First-principles data

Within r²SCAN, Hf2MoAu (P4/mmm) is found to have a free-carrier plasma energy without interband screening of 4.90 eV, a minimum principal-axis bare plasma energy ħω_p,min of 4.72 eV, a ħω of the lowest plasmon of 13.98 eV, a solar-weighted absorptance of an optically thick sample of 44 %, a luminous transmittance T_lum for a 10 nm thin film of 26 % and a width of the hyperbolic frequency range of 0.00 eV.

Within r²SCAN, Sc2HfCu3 (Cmmm) is found to have a free-carrier plasma energy without interband screening of 4.48 eV, a minimum principal-axis bare plasma energy ħω_p,min of 4.25 eV, a ħω of the lowest plasmon of 13.34 eV, a −ε1/ε2 at 633 nm of 0.22, a solar-weighted absorptance of an optically thick sample of 44 % and a luminous transmittance T_lum for a 10 nm thin film of 45 %.

Ta2CrRh (P4/mmm) was studied in r²SCAN, where its free-carrier plasma energy without interband screening equals 4.80 eV, its minimum principal-axis bare plasma energy ħω_p,min equals 4.26 eV, its ħω of the lowest plasmon equals 16.61 eV, its solar-weighted absorptance of an optically thick sample equals 40 %, its luminous transmittance T_lum for a 10 nm thin film equals 16 % and its width of the hyperbolic frequency range equals 0.00 eV.

CaRu2Si2 (I4/mmm) was studied in r²SCAN, where its free-carrier plasma energy without interband screening equals 3.01 eV, its minimum principal-axis bare plasma energy ħω_p,min equals 2.04 eV, its ħω of the lowest plasmon equals 19.56 eV, its solar-weighted absorptance of an optically thick sample equals 48 %, its luminous transmittance T_lum for a 10 nm thin film equals 31 % and its width of the hyperbolic frequency range equals 0.00 eV.

ScFe5 (F-43m) was studied in r²SCAN, where its free-carrier plasma energy without interband screening equals 3.67 eV, its ħω of the lowest plasmon equals 9.51 eV, its −ε1/ε2 at 633 nm equals 0.27, its solar-weighted absorptance of an optically thick sample equals 39 %, its luminous transmittance T_lum for a 10 nm thin film equals 22 % and its average interband dielectric loss factor ε″ over the 800–2500 nm band equals 44.

Within r²SCAN, Er5Au2Sb (I4/mcm) is found to have a free-carrier plasma energy without interband screening of 2.28 eV, a minimum principal-axis bare plasma energy ħω_p,min of 2.06 eV, a ħω of the lowest plasmon of 13.88 eV, a −ε1/ε2 at 633 nm of 0.25, a solar-weighted absorptance of an optically thick sample of 46 % and a luminous transmittance T_lum for a 10 nm thin film of 37 %.

La2PdSi (Amm2) was studied in r²SCAN, where its free-carrier plasma energy without interband screening equals 1.75 eV, its minimum principal-axis bare plasma energy ħω_p,min equals 1.27 eV, its ħω of the lowest plasmon equals 12.53 eV, its solar-weighted absorptance of an optically thick sample equals 46 %, its luminous transmittance T_lum for a 10 nm thin film equals 31 % and its width of the hyperbolic frequency range equals 0.00 eV.

Within r²SCAN, ordered Ba0.4Ca0.6AlSi (P-6m2) is found to have a free-carrier plasma energy without interband screening of 3.31 eV, a minimum principal-axis bare plasma energy ħω_p,min of 1.80 eV, a ħω of the lowest plasmon of 12.23 eV, a solar-weighted absorptance of an optically thick sample of 57 %, a luminous transmittance T_lum for a 10 nm thin film of 39 % and a width of the hyperbolic frequency range of 0.00 eV.

Sc5ZrIr6 (Immm) was studied in r²SCAN, where its free-carrier plasma energy without interband screening equals 5.09 eV, its minimum principal-axis bare plasma energy ħω_p,min equals 3.17 eV, its ħω of the lowest plasmon equals 12.80 eV, its −ε1/ε2 at 633 nm equals 0.46, its solar-weighted absorptance of an optically thick sample equals 41 % and its luminous transmittance T_lum for a 10 nm thin film equals 40 %.

Within r²SCAN, SrLaPt8B2 (P6/mmm) is found to have a free-carrier plasma energy without interband screening of 3.82 eV, a minimum principal-axis bare plasma energy ħω_p,min of 3.12 eV, a ħω of the lowest plasmon of 10.47 eV, a −ε1/ε2 at 633 nm of 0.10, a solar-weighted absorptance of an optically thick sample of 42 % and a luminous transmittance T_lum for a 10 nm thin film of 26 %.

Within r²SCAN, ScZrPt2Zn2 (P-3m1) is found to have a free-carrier plasma energy without interband screening of 4.78 eV, a minimum principal-axis bare plasma energy ħω_p,min of 4.68 eV, a ħω of the lowest plasmon of 12.88 eV, a −ε1/ε2 at 633 nm of 0.06, a solar-weighted absorptance of an optically thick sample of 39 % and a luminous transmittance T_lum for a 10 nm thin film of 29 %.

La3Ir7Cu2 (R-3m) was studied in r²SCAN, where its free-carrier plasma energy without interband screening equals 2.50 eV, its minimum principal-axis bare plasma energy ħω_p,min equals 2.09 eV, its ħω of the lowest plasmon equals 12.98 eV, its −ε1/ε2 at 633 nm equals 0.33, its solar-weighted absorptance of an optically thick sample equals 36 % and its luminous transmittance T_lum for a 10 nm thin film equals 18 %.